First-principles data

At the r2SCAN level, tetragonal CoPt4 (space group I4/mmm) shows a volume of the conventional unit cell of 145.3 Å³ and a number of atoms in the cell of 10.
According to r2SCAN, orthorhombic Ge3Se2Te (space group Pnma) has a volume of the conventional unit cell (24 atoms) of 637.2 Å³.
According to r2SCAN, tetragonal O4Ru2Sr (space group P42/mmc) has a volume of the conventional unit cell of 223.0 Å³ and a number of formula units Z of 2.
According to PBEsol, Pt5PdGe3 (space group Amm2) has a volume of the conventional unit cell of 270.6 Å³, a number of atoms in the cell of 18 and a volume per atom of 15.03 Å³.
At the BEEF-vdW level, tetragonal GaVZn2 (space group P4/mmm) shows a volume of the conventional unit cell of 57.41 Å³, a number of formula units Z of 1 and a volume per atom of 14.35 Å³.
According to r2SCAN+U, triclinic Na6Ni3O20Sn7 (space group P-1) has a volume of the conventional unit cell (Z = 1) of 463.0 Å³.
According to PBE, hexagonal AsMn4Sb3 (space group P-6m2) has a volume of the conventional unit cell of 153.6 Å³, a number of formula units Z of 1 and a volume per atom of 19.20 Å³.
At the PET-OMAD-S (machine-learned potential) level, hexagonal PPtSr (space group P63/mmc) shows a volume of the conventional unit cell (Z = 2) of 128.6 Å³.